Calculated properties

formula	symmetry	functional	remark	result
NbPdTe5	Pnma, No. 62	r²SCAN+rVV10	-	total spin moment 0.00 μB/formula unit
cubic Laves phase LuFe2	-	BLYP	-	net moment per formula unit 3.2 μB
CrHfF6	I4/mmm	r²SCAN+U+rVV10	-	net moment 0.00 μB/formula unit
Mo2V2STe7	P3m1	LDA	another spin order may be lower	magnetic moment per formula unit 1.51 μB
Mg4ZrN4	P-1, No. 2	r2SCAN	-	net magnetic moment 0.00 μB per formula unit
La2Mn3Cu9As7	P-6, No. 174	r2SCAN	-	net magnetic moment 4.87 μB per formula unit
CsGdHgS3	Cmcm, No. 63	r²SCAN+rVV10	-	magnetic moment 0.00 μB/formula unit
ScI3	R-3, No. 148	r²SCAN+rVV10	-	magnetic moment per formula unit 0.00 μB
CuScO3	Pnma, No. 62	r²SCAN+U+rVV10	-	magnetic moment 0.00 μB per formula unit
TiMo3Co8	P-4m2	PBE	another spin order may be lower	total spin moment 4.02 μB per formula unit
Cr5ReB3	Ima2	r2SCAN	-	total spin moment per formula unit 0.21 μB
L12 PtNi3	Pm-3m	LAK	-	magnetic moment 3.08 μB/formula unit
ZrCo2Si2	I4/mmm, No. 139	r2SCAN	-	total magnetic moment 0.00 μB per formula unit
TiMo	I4/mmm	BEEF-vdW	-	net moment 0.00 μB/formula unit
TiSTe	P-6m2, No. 187	r2SCAN	-	net magnetic moment 0.07 μB per formula unit
MoMnGaC	P-3m1, No. 164	HSE06	another spin order may be lower	total spin moment 3.11 μB/formula unit